First-principles data

crystal, space group, theory, result
tetragonal ZnPb2S2Se, No. 119, DFT-PBEsol, conventional cell volume (12 atoms) 347.8 Å³
PdSe, P42/mbc, r2SCAN-L, unit cell volume 984.0 Å³; number of formula units Z 24
monoclinic MoTi3N2, No. 12, DFT-r2SCAN, unit cell volume (Z = 4) 296.3 Å³
monoclinic In4N3Sb, No. 6, DFT (LDA), unit cell volume (8 atoms) 150.7 Å³